Computed values

With r2SCAN+rVV10, we obtain for C$_{16}$H$_{12}$F$_{5}$NO$_{2}$ (space group No. 4) an average volume of carbon atoms by Bader partitioning of 9.1 Å3, an average volume of hydrogen atoms by Bader partitioning of 6.2 Å3, an average volume of oxygen atoms by Bader partitioning of 15.2 Å3, an average volume of nitrogen atoms by Bader partitioning of 13.0 Å3 and an average volume of fluorine atoms by Bader partitioning of 15.4 Å3. With r2SCAN meta-GGA, we obtain for Nb$_{2}$Fe$_{5}$GeB$_{2}$ (space group No. 127) an average volume of niobium atoms by Bader partitioning of 12.5 Å3, an average volume of iron atoms by Bader partitioning of 10.9 Å3, an average volume of germanium atoms by Bader partitioning of 14.2 Å3 and an average volume of boron atoms by Bader partitioning of 8.4 Å3. With r2SCAN meta-GGA, we obtain for Al$_{4}$GeS$_{4}$ (space group No. 205) an average volume of aluminum atoms by Bader partitioning of 6.8 Å3, an average volume of germanium atoms by Bader partitioning of 39.7 Å3 and an average volume of sulfur atoms by Bader partitioning of 31.1 Å3. With r2SCAN meta-GGA, we obtain for intermetallic La$_{7}$Co$_{2}$Zn$_{2}$ (space group No. 65) an average volume of lanthanum atoms by Bader partitioning of 28.9 Å3, an average volume of cobalt atoms by Bader partitioning of 25.3 Å3 and an average volume of zinc atoms by Bader partitioning of 32.6 Å3. Calculations on BaSrIn2Sn2 (space group P63/mmc) with r2SCAN meta-GGA yield an average volume of barium atoms by Bader partitioning of 29.5 Å3, an average volume of strontium atoms by Bader partitioning of 22.4 Å3, an average volume of indium atoms by Bader partitioning of 32.1 Å3 and an average volume of tin atoms by Bader partitioning of 42.5 Å3. With r2SCAN meta-GGA, we obtain for the yttrium silver chloride YAg$_{5}$Cl$_{8}$ (space group No. 82) an average volume of silver atoms by Bader partitioning of 19.7 Å3, an average volume of yttrium atoms by Bader partitioning of 14.1 Å3 and an average volume of chlorine atoms by Bader partitioning of 24.5 Å3. With r2SCAN+rVV10, we obtain for AuS$_{3}$Br (space group No. 1) an average volume of gold atoms by Bader partitioning of 28.5 Å3, an average volume of sulfur atoms by Bader partitioning of 22.4 Å3 and an average volume of bromine atoms by Bader partitioning of 33.5 Å3. With r2SCAN+rVV10, we obtain for C$_{16}$H$_{12}$F$_{3}$NO$_{3}$ (space group No. 2) an average volume of carbon atoms by Bader partitioning of 9.6 Å3, an average volume of hydrogen atoms by Bader partitioning of 5.6 Å3, an average volume of oxygen atoms by Bader partitioning of 18.2 Å3, an average volume of nitrogen atoms by Bader partitioning of 13.5 Å3 and an average volume of fluorine atoms by Bader partitioning of 14.6 Å3. Calculations on Tl2PbS2 (space group P-3m1) with r2SCAN+rVV10 yield an average volume of thallium atoms by Bader partitioning of 32.1 Å3, an average volume of lead atoms by Bader partitioning of 23.9 Å3 and an average volume of sulfur atoms by Bader partitioning of 27.4 Å3. Calculations on the yttrium manganese germanide Y$_{2}$Mn$_{3}$Ge$_{4}$ (space group No. 64) with r2SCAN meta-GGA yield an average volume of yttrium atoms by Bader partitioning of 15.7 Å3, an average volume of manganese atoms by Bader partitioning of 13.8 Å3 and an average volume of germanium atoms by Bader partitioning of 23.1 Å3. Calculations on the gallium thorium chloride Ga$_{2}$ThCl$_{6}$ (space group No. 14) with r2SCAN+rVV10 yield an average volume of gallium atoms by Bader partitioning of 25.3 Å3, an average volume of thorium atoms by Bader partitioning of 20.3 Å3 and an average volume of chlorine atoms by Bader partitioning of 31.9 Å3. Calculations on LuNi$_{2}$ Laves phase (space group No. 227) with r2SCAN meta-GGA yield an average volume of lutetium atoms by Bader partitioning of 13.9 Å3 and an average volume of nickel atoms by Bader partitioning of 14.5 Å3. With r2SCAN+U, we obtain for the calcium magnesium neptunium oxide Ca$_{2}$MgNpO$_{6}$ (space group No. 14) an average volume of calcium atoms by Bader partitioning of 11.8 Å3, an average volume of magnesium atoms by Bader partitioning of 4.7 Å3, an average volume of neptunium atoms by Bader partitioning of 13.6 Å3 and an average volume of oxygen atoms by Bader partitioning of 14.1 Å3. With r2SCAN meta-GGA, we obtain for Er2SiO4Se (space group Pbcm) an average volume of erbium atoms by Bader partitioning of 13.1 Å3, an average volume of silicon atoms by Bader partitioning of 2.7 Å3, an average volume of oxygen atoms by Bader partitioning of 12.8 Å3 and an average volume of selenium atoms by Bader partitioning of 29.1 Å3. Calculations on intermetallic NbW$_{6}$Mo (space group No. 65) with r2SCAN meta-GGA yield an average volume of niobium atoms by Bader partitioning of 13.3 Å3, an average volume of tungsten atoms by Bader partitioning of 16.7 Å3 and an average volume of molybdenum atoms by Bader partitioning of 15.1 Å3. With r2SCAN meta-GGA, we obtain for La4AlGe (space group F-43m) an average volume of lanthanum atoms by Bader partitioning of 30.6 Å3, an average volume of aluminum atoms by Bader partitioning of 32.5 Å3 and an average volume of germanium atoms by Bader partitioning of 34.2 Å3. Calculations on GdNi12B6 (space group Cmc21) with r2SCAN meta-GGA yield an average volume of gadolinium atoms by Bader partitioning of 16.6 Å3, an average volume of nickel atoms by Bader partitioning of 10.5 Å3 and an average volume of boron atoms by Bader partitioning of 7.7 Å3. Calculations on Tl$_{2}$B$_{2}$S$_{5}$ (space group No. 63) with r2SCAN+rVV10 yield an average volume of thallium atoms by Bader partitioning of 30.5 Å3, an average volume of boron atoms by Bader partitioning of 4.3 Å3 and an average volume of sulfur atoms by Bader partitioning of 28.6 Å3. Calculations on intermetallic Sc$_{3}$RhAl$_{3}$Sn$_{2}$ (space group No. 189) with r2SCAN meta-GGA yield an average volume of scandium atoms by Bader partitioning of 12.2 Å3, an average volume of rhodium atoms by Bader partitioning of 33.9 Å3, an average volume of aluminum atoms by Bader partitioning of 11.2 Å3 and an average volume of tin atoms by Bader partitioning of 35.4 Å3. With r2SCAN+rVV10, we obtain for Ba6Sb2AsBr3 (space group C2/m, no. 12) an average volume of barium atoms by Bader partitioning of 31.0 Å3, an average volume of antimony atoms by Bader partitioning of 58.0 Å3, an average volume of arsenic atoms by Bader partitioning of 48.5 Å3 and an average volume of bromine atoms by Bader partitioning of 45.0 Å3. Calculations on the lithium bismuth oxide Li$_{3}$BiO$_{4}$ (space group No. 136) with r2SCAN meta-GGA yield an average volume of lithium atoms by Bader partitioning of 3.1 Å3, an average volume of bismuth atoms by Bader partitioning of 12.3 Å3 and an average volume of oxygen atoms by Bader partitioning of 14.7 Å3. Calculations on Hf4NbC5 (space group I4/m) with r2SCAN meta-GGA yield an average volume of hafnium atoms by Bader partitioning of 10.9 Å3, an average volume of niobium atoms by Bader partitioning of 11.3 Å3 and an average volume of carbon atoms by Bader partitioning of 13.4 Å3. With r2SCAN meta-GGA, we obtain for intermetallic TaPd$_{6}$Sn (space group No. 123) an average volume of tantalum atoms by Bader partitioning of 12.8 Å3, an average volume of palladium atoms by Bader partitioning of 16.0 Å3 and an average volume of tin atoms by Bader partitioning of 16.2 Å3. With r2SCAN meta-GGA, we obtain for FeNi14As (space group P4/mmm) an average volume of iron atoms by Bader partitioning of 10.1 Å3, an average volume of nickel atoms by Bader partitioning of 10.6 Å3 and an average volume of arsenic atoms by Bader partitioning of 13.7 Å3.